Task: estimate the r2SCAN result for Y3Ni3Ir [Cmcm].
Answer: Re ε$_r$ at 633 nm wavelength -1.3 and optical dielectric constant (imaginary part, 633 nm) 22

Q: What does r2SCAN give for SrCuGa$_2$Al [I$\bar{4}$m2]?
A: The Re ε$_r$ at 633 nm wavelength is 6.3 and the optical dielectric constant (imaginary part, 633 nm) is 16.

Task: estimate the r2SCAN result for Rh$_5$Pt [P4/mmm].
Answer: Re ε$_r$ at 633 nm wavelength -37 and optical dielectric constant (imaginary part, 633 nm) 31

Q: What does r2SCAN+rVV10 give for La$_8$Sb$_3$PTe$_4$ [R$\bar{3}$m]?
A: The Re ε$_r$ at 633 nm wavelength is 8.4 and the optical dielectric constant (imaginary part, 633 nm) is 4.3.

Q: What does r2SCAN give for TiNi$_9$As$_2$ [P4/mmm]?
A: The Re ε$_r$ at 633 nm wavelength is -8.2 and the optical dielectric constant (imaginary part, 633 nm) is 27.

Task: estimate the r2SCAN result for Hf$_2$Pd$_9$Cu [P4/mmm].
Answer: Re ε$_r$ at 633 nm wavelength 19 and optical dielectric constant (imaginary part, 633 nm) 26

Task: estimate the r2SCAN result for YRuGe [I4/mmm].
Answer: Re ε$_r$ at 633 nm wavelength 10 and optical dielectric constant (imaginary part, 633 nm) 19

Q: What does r2SCAN give for LaTa$_4$N$_6$ [Cmcm]?
A: The Re ε$_r$ at 633 nm wavelength is -1.5 and the optical dielectric constant (imaginary part, 633 nm) is 21.

Q: What does r2SCAN give for ordered ZrSb$_{0.25}$As$_{0.25}$P$_{0.5}$ [P$\bar{6}$m2]?
A: The Re ε$_r$ at 633 nm wavelength is 3.6 and the optical dielectric constant (imaginary part, 633 nm) is 18.

Q: What does r2SCAN give for SrRuRhAs2 [I-4m2]?
A: The Re ε$_r$ at 633 nm wavelength is 4.5 and the optical dielectric constant (imaginary part, 633 nm) is 16.

Q: What does r2SCAN give for IrPtZn$_4$Ge$_2$ [P$\bar{6}$m2]?
A: The Re ε$_r$ at 633 nm wavelength is 6.3 and the optical dielectric constant (imaginary part, 633 nm) is 18.

Task: estimate the r2SCAN result for SmPdCd [P$\bar{6}$2m].
Answer: Re ε$_r$ at 633 nm wavelength -2.4 and optical dielectric constant (imaginary part, 633 nm) 13